compound, space group, case, theory, remark, charge state stable across the entire band gap [e]
3C-SiC, F-43m, B on Si's site next to a vacancy of C, HSE06 hybrid DFT, shallow levels aren't counted, 1